Calculated properties

NiCuLa2O6 in R-3
functional: r2SCAN+U
convex hull distance ΔE_hull: 23 meV per atom
density of states at the Fermi energy: 0.14 per eV per atom
bare electronic specific heat coefficient γ: 3.2 mJ/(mol K²)
ρ: 7.20 g/cc

LaHf2Co2 in I4/mmm
functional: r2SCAN
convex hull distance ΔE_hull: 253 meV per atom
cohesive energy: 5.30 eV per atom
density of states at the Fermi energy: 0.80 per eV per atom
bare electronic specific heat coefficient γ: 9.40 mJ/(mol K²)
ρ: 10.28 g/cc
formation enthalpy with spin-orbit coupling: -0.084 eV per atom

V2TaHfGe2 in P4mm
functional: r2SCAN
convex hull distance ΔE_hull: 16 meV per atom
cohesive energy: 5.81 eV per atom
density of states at the Fermi energy: 0.40 per eV per atom
bare electronic specific heat coefficient γ: 5.64 mJ/(mol K²)
ρ: 10.64 g/cc
formation enthalpy with spin-orbit coupling: -0.572 eV per atom

AmAgBaS3 in C2/m
functional: r2SCAN+rVV10
convex hull distance ΔE_hull: 21 meV per atom
cohesive energy: 4.59 eV per atom
density of states at the Fermi energy: 0.36 per eV per atom
bare electronic specific heat coefficient γ: 5.04 mJ/(mol K²)
ρ: 6.49 g/cc
formation enthalpy with spin-orbit coupling: -1.743 eV per atom